barium strontium tin oxide (BaSr3Sn2O8) (space group Amm2, orthorhombic)
functional: SevenNet-0 (machine-learned potential)
unit cell volume: 443.3 Å³
number of formula units Z: 2

ordered Mg0.75Hg0.25O (space group P2/m, monoclinic)
functional: SevenNet-0 (machine-learned potential)
unit cell volume (16 atoms): 178.1 Å³

lanthanum cobalt palladium antimonide (LaCoPdSb2) (space group P4/nmm, tetragonal)
functional: PBEsol
unit cell volume: 204.0 Å³
number of atoms in the cell: 10

Pb2Si3Ge5 (space group R3m, rhombohedral)
functional: PET-MAD-S 1.6 (machine-learned potential)
unit cell volume (hexagonal axes): 761.1 Å³
number of formula units Z: 3